At the MS-PBEl level, LiVOsGe [F-43m] shows a volume of the conventional unit cell (Z = 4) of 208.4 Å³.

At the DFT-r2SCAN level, NaTiVO<sub>4</sub> [P2<sub>1</sub>/m] shows a volume of the conventional unit cell of 170.4 Å³, a number of formula units Z of 2 and a volume per atom of 12.17 Å³.

At the DFT-PBEsol level, Mg2CoZn2Cu [C2/m] shows a cell volume V of 171.1 Å³ and a number of formula units Z of 2.

According to r²SCAN+rVV10, KCu<sub>2</sub>F<sub>6</sub> [Ima2] has a volume of the unit cell (36 atoms) of 510.8 Å³.

At the DFT-r2SCAN level, Ca2Al3O6 [I-43m] shows a unit cell volume (44 atoms) of 725.6 Å³ and a volume per atom of 16.49 Å³.

At the DFT-PBEsol level, KCdI<sub>2</sub>Br [P4/mmm] shows a unit cell volume (5 atoms) of 187.0 Å³.

At the DFT-r2SCAN level, GdCoSi2 [Cmcm] shows a cell volume V (Z = 4) of 261.4 Å³.

At the PET-OMat-S (machine-learned potential) level, L12 PdFe<sub>3</sub> [Pm-3m] shows a unit cell volume (4 atoms) of 51.71 Å³ and a volume per atom of 12.93 Å³.